crystal & space group & case & theory & remark & result \\
\hline
PuSr₃N₄ & #42 & - & r2SCAN meta-GGA & - & electron effective mass for density of states calculations 1.9 m_e; effective density of states for electrons at T = 300 K 6.4e+19 cm⁻³; CB1–CB2 separation within the CBM spin channel 0.28 eV; energy offset to the CBM of the other spin channel 1.04 eV; m_h* 1.3 m_e; effective hole mass for density of states calculations 1.2 m_e \\
HgSH & #14 & - & r2SCAN+rVV10 & - & electron effective mass for density of states calculations 2.3 m_e; effective density of states for electrons at T = 300 K 8.9e+19 cm⁻³; energy separation between the two lowest conduction bands 0.00 eV; m_h* 0.43 m_e; effective hole mass for density of states calculations 0.62 m_e; effective density of states for holes at T = 300 K 1.2e+19 cm⁻³ \\
YLuO₃ & #11 & - & HSE06 hybrid DFT & without LO-TO splitting & ω_max(Γ) 641 1/cm \\
Bi₂Sr₃Si₃S₁₂ & #230 & (110) slab & r2SCAN+rVV10 & may be polar & surface energy σ 0.71 J/m² \\
C10H4F2O2S & Pnma & - & r2SCAN+rVV10 & - & carbon 2p occupation number per atom 2.5; occupied C 2p band center relative to the valence band maximum -5.52 eV; hydrogen 1s occupation number per atom 0.6; occupied H 1s band center relative to the valence band maximum -6.64 eV; oxygen 2p occupation number per atom 4.1; occupied O 2p band center relative to the valence band maximum -6.02 eV \\
NaB₃SeO₇ & #14 & - & r2SCAN meta-GGA & - & Na-site V_zz -0.79 ×10²¹ V/m²; (V_xx − V_yy)/V_zz at the Na site 0.29; size of the Na NMR quadrupolar coupling C_Q 1.98 MHz; highest-frequency Na NQR line 1.00 MHz; Se-site V_zz -38.5 ×10²¹ V/m²; (V_xx − V_yy)/V_zz at the Se site 0.27 \\
ZrCaSiGeO₇ & #1 & - & HSE06 hybrid DFT & - & calculated E_g 6.43 eV \\
In5Al2P4As3 & R3m & +2.4% biaxial strain in the (0001) plane & PET-OMAD-S+D3(BJ) (machine-learned potential) & - & volume 25.1 A^3/atom \\
Sn₃Au₂Ba₃ & #63 & - & r2SCAN meta-GGA & - & Fermi-level density of states g(E_F) in the presence of SOC 0.70 per eV per atom \\
In₂AgAsS₂ & #119 & 300 K & r2SCAN+rVV10 & - & phonon frequency below which 50% of the heat is carried 46 1/cm; phonon frequency below which 90% of the heat is carried 113 1/cm \\
SnZr₂S₆ & #164 & - & M06-SX & - & calculated E_g 2.01 eV \\
Ir₃RuO₈ & #71 & - & r2SCAN meta-GGA & - & spectral width of the hyperbolic region 0.00 eV; CIELAB chroma 22; CIELAB lightness 52; a* (CIE 1976 L*a*b*) 21; b* 7; lowest principal plasma energy 2.59 eV \\
AuLaOSe & #4 & - & HSE06 hybrid DFT & - & calculated E_g 2.14 eV \\
Y₂S₂BrCl & #25 & - & r2SCAN+rVV10 & - & size of the Cl NMR quadrupolar coupling C_Q 7.15 MHz; highest-frequency Cl NQR line 3.93 MHz \\
amorphous 58.7Al₂O₃·41.3SrO & - & - & r2SCAN+rVV10 & a learned potential made the glass & mass density ρ_m 3.443 g cm⁻³; Young's modulus (Y) 98.126 GPa; average cation CN 4.929; bond length (mean) 2.084 Å; ΔE_f -3.258 eV atom⁻¹ \\
Cd₂Sr₂SiGe & #99 & lattice parameters set to Sr₂Mg₂SiGe values & r2SCAN meta-GGA & without LO-TO splitting & ω_max(Γ) 224 1/cm \\
CaMnC2O6 & R-3 & - & HLE17 & - & maximum spin magnetic moment on a single atom 4.684 μ_B \\
ZrSe₅ & #63 & - & r2SCAN with spin–orbit coupling & The undoped crystal's own electrons and holes change the coefficient by 10 μV/K or more up to 10¹⁸ per cm³ at 300 K, up to 10¹⁹ at 600 K and up to 10²⁰ at 900 K, and the second set's often at heavier doping and lower temperature too. Those values, of which some even have their sign reversed, hang on the gap, and on giving electrons and holes the same relaxation time. r2SCAN usually makes a gap too narrow. HSE06 gives these bands a gap of 0.19 eV & 300 K conductivity-to-relaxation-time ratio (undoped) 0.49 ×10¹⁸ per Ω m s; 600 K conductivity-to-relaxation-time ratio (undoped) 4.1 ×10¹⁸ per Ω m s; 900 K conductivity-to-relaxation-time ratio (undoped) 9.7 ×10¹⁸ per Ω m s \\
SnPtNd & #189 & - & r2SCAN meta-GGA & - & Sn-site V_zz 8.26 ×10²¹ V/m²; (V_xx − V_yy)/V_zz at the Sn site 0.28 \\
Ir₂S₃ & #60 & Ir and S on each other's sites, charge: 0 & r2SCAN meta-GGA & - & defect formation energy E_form of a closely spaced antisite pair 5.12 eV \\
AuPtFe₂ & #47 & - & r2SCAN meta-GGA & - & formation enthalpy -0.12 eV atom⁻¹ \\
MnV2O5 & Cmcm & at 300 K & r2SCAN+U & - & phonon frequency below which 50% of the heat is carried for a grain size of 100 nm 103 1/cm; phonon frequency below which 90% of the heat is carried for a grain size of 100 nm 280 1/cm \\
Ba2Fe3RuGe4 & C2 & (100) surface & r2SCAN meta-GGA & - & surface energy σ 0.90 J/m² \\
NbAlO₄ & #30 & +2.4% axial strain in the [100] direction & r2SCAN meta-GGA & - & energy difference ΔE with respect to the unstrained lattice 5.880 meV/atom; stress along the uniaxial loading direction (positive for tension) 7.799 GPa \\
BiAg₂Rb₄Sb & #38 & - & HSE06 hybrid DFT & - & calculated smallest direct gap 1.67 eV; calculated energy gap including spin-orbit interaction 1.35 eV; calculated minimum direct band gap with spin-orbit coupling 1.50 eV \\
CaCu4Ga & Cmmm & - & r2SCAN meta-GGA & - & bulk modulus K 100 GPa \\
Ag₃F & #25 & - & r2SCAN meta-GGA & - & silver 4d occupation number per atom 9.9; occupied Ag 4d band center relative to the Fermi level -4.11 eV; fluorine 2p occupation number per atom 5.7; occupied F 2p band center relative to the Fermi level -4.86 eV \\
Al₂ZnAg₃ & #74 & - & r2SCAN meta-GGA & - & volume-normalized absorption cross section of a small nanosphere in water (400–700 nm) 13 μm²/μm³; volume-normalized absorption cross section of a small nanosphere in water (700–1350 nm) 2.5 μm²/μm³ \\
SnFr₂SeS₂ & #12 & - & r2SCAN+rVV10 & - & tin 5s occupation number per atom 1.2; occupied Sn 5s band center relative to the valence band maximum -7.76 eV; tin 5p occupation number per atom 2.0; selenium 4p occupation number per atom 4.9; occupied Se 4p band center relative to the valence band maximum -0.77 eV; sulfur 3p occupation number per atom 4.9 \\
VAgCsBr₆ & #5 & - & r2SCAN+U+rVV10 & - & magnetic moment per atom 0.00 μ_B/atom \\
amorphous 62Al₂O₃·38Y₂O₃ & - & - & r2SCAN+rVV10 & a learned potential made the glass & isochoric specific heat capacity from harmonic phonons at 500 K 0.723 J/g·K; isochoric specific heat capacity from harmonic phonons at 600 K 0.754 J/g·K \\
SnMgF₆ & #225 & at a pressure of 8 GPa & PET-OMat-S (machine-learned potential) & - & volume 14.6 A^3/atom \\